We ran PET-OMat-S (machine-learned potential) on orthorhombic Na₂NiS₂ (Ibam) (remark: not the ground state) and found that its isotropic shear modulus μ (Hill approximation) is 15.56 GPa, its Young's modulus E in the Hill approximation is 40.83 GPa, its ν_VRH is 0.312, its longitudinal wave velocity of the polycrystalline aggregate is 4.490 km s⁻¹, its transverse wave speed cT in a polycrystalline solid is 2.348 km s⁻¹ and its ΘD (elastic) is 288.8 K.
We ran PET-MAD-S 1.6 (machine-learned potential) on tetragonal Ag₂MgGeTe₄ (I4̄) and found that its isotropic shear modulus μ (Hill approximation) is 13.27 GPa, its Young's modulus E in the Hill approximation is 36.02 GPa, its stiffness matrix element C11 is 53.75 GPa, its stiffness matrix element C12 is 37.91 GPa, its stiffness matrix element C13 is 36.77 GPa and its stiffness matrix element C33 is 50.32 GPa.
When T2-MgAl₂C₂ is calculated with DFT-PBEsol, the isotropic shear modulus μ (Hill approximation) is 95.16 GPa, the Young's modulus E in the Hill approximation is 232.4 GPa, the stiffness matrix element C11 is 338.4 GPa, the stiffness matrix element C12 is 90.83 GPa and the stiffness matrix element C13 is 48.81 GPa.
We ran SevenNet-0 (machine-learned potential) on orthorhombic V₆Pd₂CuAu (Amm2) and found that its isotropic shear modulus μ (Hill approximation) is 49.40 GPa, its Young's modulus E in the Hill approximation is 137.3 GPa, its max. Γ phonon freq. (computed cell) is 333.0 cm⁻¹, its formation energy referenced to the I4mm phases of V₃PdCu and V₃PdAu is 2.322 meV per atom, its ν_VRH is 0.390 and its longitudinal wave velocity of the polycrystalline aggregate is 5.420 km s⁻¹.
We ran PET-OMat-S (machine-learned potential) on hexagonal TaNi₃Ge₂ (P6₃/mmc) and found that its isotropic shear modulus μ (Hill approximation) is 57.41 GPa, its Young's modulus E in the Hill approximation is 156.0 GPa, its stiffness matrix element C11 is 295.0 GPa, its stiffness matrix element C12 is 169.1 GPa, its stiffness matrix element C13 is 119.6 GPa and its stiffness matrix element C33 is 262.4 GPa.
We ran MACE-MPA-0 (machine-learned potential) on orthorhombic Ti₂Ni₃ (Cmcm) and found that its isotropic shear modulus μ (Hill approximation) is 45.68 GPa, its Young's modulus E in the Hill approximation is 122.5 GPa, its max. Γ phonon freq. (computed cell) is 233.9 cm⁻¹, its ν_VRH is 0.340, its longitudinal wave velocity of the polycrystalline aggregate is 5.192 km s⁻¹ and its transverse wave speed cT in a polycrystalline solid is 2.555 km s⁻¹.
We ran DFT-r2SCAN on LuFeSi (P-62m) (remark: doubtful) and found that its isotropic shear modulus μ (Hill approximation) is 70.70 GPa, its Young's modulus E in the Hill approximation is 172.9 GPa, its ν_VRH is 0.223, its longitudinal wave velocity of the polycrystalline aggregate is 4.861 km s⁻¹, its transverse wave speed cT in a polycrystalline solid is 2.902 km s⁻¹ and its ΘD (elastic) is 371.4 K.
When orthorhombic LuRu₂BP (Cmcm) is calculated with MACE-MPA-0 (machine-learned potential), the isotropic shear modulus μ (Hill approximation) is 51.70 GPa, the Young's modulus E in the Hill approximation is 141.8 GPa, the ν_VRH is 0.372, the longitudinal wave velocity of the polycrystalline aggregate is 5.191 km s⁻¹, the transverse wave speed cT in a polycrystalline solid is 2.345 km s⁻¹ and the ΘD (elastic) is 320.7 K.
When orthorhombic Cs₂Rb₂TeHI (Imm2) is calculated with PET-MAD-S 1.6+D3(BJ) (machine-learned potential), the isotropic shear modulus μ (Hill approximation) is 5.97 GPa, the Young's modulus E in the Hill approximation is 15.36 GPa, the max. Γ phonon freq. (computed cell) is 660.3 cm⁻¹, the formation energy referenced to the I4mm phases of Cs₄TeHI and Rb₄TeHI is 11.03 meV per atom, the ν_VRH is 0.286 and the longitudinal wave velocity of the polycrystalline aggregate is 2.278 km s⁻¹.
We ran optPBE-vdW on rhombohedral TlUF₆ (R3̄) and found that its isotropic shear modulus μ (Hill approximation) is 8.99 GPa, its Young's modulus E in the Hill approximation is 23.29 GPa, its stiffness matrix element C11 is 42.07 GPa, its stiffness matrix element C12 is 15.37 GPa, its stiffness matrix element C13 is 5.93 GPa and its stiffness matrix element C33 is 34.69 GPa.
When orthorhombic Na₂H₄O₂BrI (Pmm2) is calculated with DFT-PBEsol, the isotropic shear modulus μ (Hill approximation) is 7.66 GPa, the Young's modulus E in the Hill approximation is 20.16 GPa, the max. Γ phonon freq. (computed cell) is 3387 cm⁻¹, the ν_VRH is 0.317, the longitudinal wave velocity of the polycrystalline aggregate is 3.190 km s⁻¹ and the transverse wave speed cT in a polycrystalline solid is 1.652 km s⁻¹.
We ran PET-OMat-S (machine-learned potential) on orthorhombic TiNbNi₂Al₄ (Pmm2) and found that its isotropic shear modulus μ (Hill approximation) is 43.17 GPa, its Young's modulus E in the Hill approximation is 116.7 GPa, its ν_VRH is 0.352, its longitudinal wave velocity of the polycrystalline aggregate is 6.029 km s⁻¹, its transverse wave speed cT in a polycrystalline solid is 2.880 km s⁻¹ and its ΘD (elastic) is 394.6 K.
We ran PET-MAD-S 1.6 (machine-learned potential) on tetragonal RbLi₂F₃ (I4/mmm) and found that its isotropic shear modulus μ (Hill approximation) is 21.29 GPa, its Young's modulus E in the Hill approximation is 56.09 GPa, its stiffness matrix element C11 is 82.10 GPa, its stiffness matrix element C12 is 76.75 GPa, its stiffness matrix element C13 is 14.18 GPa and its stiffness matrix element C33 is 94.52 GPa.
We ran Stillinger-Weber (force field) on trigonal ordered ZnS₀.₂₅Te₀.₇₅ (P3m1) and found that its isotropic shear modulus μ (Hill approximation) is 28.88 GPa, its Young's modulus E in the Hill approximation is 76.76 GPa, its stiffness matrix element C11 is 127.2 GPa, its stiffness matrix element C12 is 64.28 GPa, its stiffness matrix element C13 is 47.80 GPa and its stiffness matrix element C33 is 105.5 GPa.
When tetragonal Rb₂LiTeH (P4/mmm) is calculated with PET-OMat-S (machine-learned potential), the isotropic shear modulus μ (Hill approximation) is 8.51 GPa, the Young's modulus E in the Hill approximation is 21.73 GPa, the stiffness matrix element C11 is 35.11 GPa, the stiffness matrix element C12 is -2.36 GPa, the stiffness matrix element C13 is 14.49 GPa and the stiffness matrix element C33 is 22.95 GPa.
We ran DFT-r2SCAN on rhombohedral LuInO₃ (R3c) and found that its isotropic shear modulus μ (Hill approximation) is 66.80 GPa, its Young's modulus E in the Hill approximation is 176.8 GPa, its stiffness matrix element C11 is 284.0 GPa, its stiffness matrix element C12 is 151.0 GPa, its stiffness matrix element C13 is 113.7 GPa and its stiffness matrix element C33 is 210.5 GPa.
We ran DFT-PBEsol on trigonal Ga₄Al₂Sb₃P₃ (P3m1) and found that its isotropic shear modulus μ (Hill approximation) is 35.80 GPa, its Young's modulus E in the Hill approximation is 90.26 GPa, its stiffness matrix element C11 is 112.8 GPa, its stiffness matrix element C12 is 38.80 GPa, its stiffness matrix element C13 is 29.90 GPa and its stiffness matrix element C33 is 144.2 GPa.
When tetragonal Rb₂CrCl₂Br₂ (I4/mmm) is calculated with SevenNet-l3i5 (machine-learned potential), the isotropic shear modulus μ (Hill approximation) is 4.13 GPa, the Young's modulus E in the Hill approximation is 11.37 GPa, the stiffness matrix element C11 is 24.35 GPa, the stiffness matrix element C12 is 15.24 GPa, the stiffness matrix element C13 is 9.10 GPa and the stiffness matrix element C33 is 23.97 GPa.
When rhombohedral ordered GaP₀.₄Sb₀.₆ (R3m) is calculated with PET-OMAD-S (machine-learned potential), the isotropic shear modulus μ (Hill approximation) is 30.08 GPa, the Young's modulus E in the Hill approximation is 76.89 GPa, the stiffness matrix element C11 is 101.3 GPa, the stiffness matrix element C12 is 37.50 GPa, the stiffness matrix element C13 is 31.57 GPa and the stiffness matrix element C33 is 115.9 GPa.
We ran DFT-HSE06 on cubic TiRhCu₄ (F4̄3m) and found that its isotropic shear modulus μ (Hill approximation) is 28.97 GPa, its Young's modulus E in the Hill approximation is 82.18 GPa, its stiffness matrix element C11 is 260.6 GPa, its stiffness matrix element C12 is 120.5 GPa, its stiffness matrix element C44 is 14.50 GPa and its ν_VRH is 0.418.
We ran PET-OMat-S (machine-learned potential) on tetragonal BeTl₂SiTe₄ (I4̄2m) and found that its isotropic shear modulus μ (Hill approximation) is 12.16 GPa, its Young's modulus E in the Hill approximation is 31.00 GPa, its stiffness matrix element C11 is 33.92 GPa, its stiffness matrix element C12 is 15.30 GPa, its stiffness matrix element C13 is 11.96 GPa and its stiffness matrix element C33 is 65.87 GPa.
When tetragonal Ca₂MgNSb (P4/mmm) is calculated with DFT-r2SCAN, the isotropic shear modulus μ (Hill approximation) is 56.61 GPa, the Young's modulus E in the Hill approximation is 133.0 GPa, the stiffness matrix element C11 is 139.3 GPa, the stiffness matrix element C12 is 17.24 GPa, the stiffness matrix element C13 is 40.64 GPa and the stiffness matrix element C33 is 140.0 GPa.
We ran DFT-PBEsol on monoclinic Rb₂CaZn₂Se₃S (Cm) and found that its isotropic shear modulus μ (Hill approximation) is 17.15 GPa, its Young's modulus E in the Hill approximation is 42.68 GPa, its max. Γ phonon freq. (computed cell) is 257.6 cm⁻¹, its formation energy referenced to the C2/m phases of Rb₂CaZn₂Se₄ and Rb₂CaZn₂S₄ is 9.172 meV per atom, its ν_VRH is 0.245 and its longitudinal wave velocity of the polycrystalline aggregate is 3.454 km s⁻¹.
We ran PET-OMat-S (machine-learned potential) on tetragonal MnAuCu (I4mm) and found that its isotropic shear modulus μ (Hill approximation) is 31.07 GPa, its Young's modulus E in the Hill approximation is 85.86 GPa, its stiffness matrix element C11 is 126.2 GPa, its stiffness matrix element C12 is 122.9 GPa, its stiffness matrix element C13 is 103.3 GPa and its stiffness matrix element C33 is 187.6 GPa.